First-principles data

* wollastonite (calcium metasilicate) (space group P-1): Boltzmann equation in r2SCAN share of the lattice thermal conductivity that is tunnelling between modes at 300 K by the Boltzmann equation in r2SCAN 13.11 %, ratio of the best direction's lattice thermal conductivity to the worst's at 300 K by the Boltzmann equation in r2SCAN 1.67, lattice thermal conductivity in its worst direction at 300 K by the Boltzmann equation in r2SCAN 3.43 W/(m K), mean width of the phonons, as a share of their frequency, at 300 K by the Boltzmann equation in r2SCAN 2.04 %, mean lattice thermal conductivity in r2SCAN at 300 K 4.62 W/(m K); vs measured: thermal conductivity = 4.03 W/(m K) (wollastonite, polycrystal, 298 K, mineral aggregate, average over orientations)
* Nd2PdPtO5 (space group P42/m): Boltzmann equation in r2SCAN share of the lattice thermal conductivity that is tunnelling between modes at 300 K by the Boltzmann equation in r2SCAN 6.13 %, ratio of the best direction's lattice thermal conductivity to the worst's at 300 K by the Boltzmann equation in r2SCAN 1.54, lattice thermal conductivity in r2SCAN at 300 K in the worst direction 5.40 W/(m K), mean width of the phonons, as a share of their frequency, at 300 K by the Boltzmann equation in r2SCAN 1.06 %, mean lattice thermal conductivity at 300 K by the Boltzmann equation in r2SCAN 6.33 W/(m K)